## Ag (111) bonded to YF3 (010)
r2SCAN+rVV10 results
remark: this method failed a lab check: a work of adhesion's change between two substrates
work of separation: 0.380 J/m²
work of adhesion (at most twice the metal's surface energy): 0.378 J/m²
contact angle: 134 degrees

## C2/m AlWO4(20-1) on Fm-3m PbS(110)
r2SCAN+rVV10 results
work of separation: 0.464 J/m²
shortest distance across: 2.41 Å
interface dipole: 0.790 eV

## TiO2 (112) [I41/amd] on top of ZnSe (110) [F-43m]
r2SCAN+rVV10 results
work of separation: 0.274 J/m²
shortest distance across: 1.90 Å
interface dipole: -0.172 eV

## Pt2Si (112) [I4/mmm] on top of BaSnO3 (110) [Pm-3m], fit 3
r2SCAN+rVV10 results
remark: this method failed a lab check: work of separation
work of separation: 1.70 J/m²

## Pb (111) bonded to Li3PO4 (110)
r2SCAN+rVV10 results
remark: this method failed a lab check: a work of adhesion's change between two substrates
work of separation: 0.28 J/m²
work of adhesion (at most twice the metal's surface energy): 0.28 J/m²
contact angle: 114 degrees

## AlN (10-10) [P63mc] on top of ZrO2 (100) [Pca21]
r2SCAN+rVV10 results
work of separation: 2.31 J/m²
shortest distance across: 1.78 Å
interface dipole: -0.469 eV

## CaTe (100) [Fm-3m] on top of PbSe (100) [Fm-3m]
r2SCAN+rVV10 results
work of separation: 0.832 J/m²
shortest distance across: 3.00 Å

## Ca (100) [Fm-3m] on top of LaMg3 (100) [Fm-3m]
r2SCAN+rVV10 results
work of separation: 1.18 J/m²
shortest distance across: 3.24 Å
contact potential: -0.539 eV

## Y2Si2O7 (010) [C2/m] on top of SnO2 (110) [P42/mnm]
r2SCAN+rVV10 results
work of separation: 1.12 J/m²
shortest distance across: 2.05 Å
interface dipole: -2.44 eV

## SrZrO3 (110) [Pm-3m] on top of Ca2Ta2O7 (110) [Fd-3m]
r2SCAN+rVV10 results
work of separation: 1.31 J/m²
shortest distance across: 1.94 Å
interface dipole: 0.333 eV

## InBr (110) [Cmcm] on top of ZrMo2O8 (001) [C2/c]
r2SCAN+rVV10 results
work of separation: 0.443 J/m²
shortest distance across: 2.41 Å
interface dipole: 0.0743 eV

## TiS3 (101) [P21/m] on top of In2O3 (100) [Ia-3], fit 2
r2SCAN+rVV10 results
work of separation: 0.785 J/m²
shortest distance across: 1.94 Å
interface dipole: -0.548 eV

## P63/mmc PtSn(10-11) on R3c Ag3AsS3(11-20)
r2SCAN+rVV10 results
remark: this method failed a lab check: work of separation
work of separation: 1.44 J/m²

## Hf (0001) bonded to Ni2Si (210)
r2SCAN+rVV10 results
remark: this method failed its lab check
work of separation: 4.42 J/m²
work of adhesion (at most twice the metal's surface energy): 4.33 J/m²
contact angle: 0 degrees

## Fm-3m K2S(110) on Immm CsS(101), fit 2
r2SCAN+rVV10 results
work of separation: 0.379 J/m²
shortest distance across: 3.18 Å
interface dipole: 1.02 eV

## K3P (10-10) [P63/mmc] on top of BiO2 (100) [C2/c]
r2SCAN+rVV10 results
work of separation: 1.41 J/m²
shortest distance across: 2.52 Å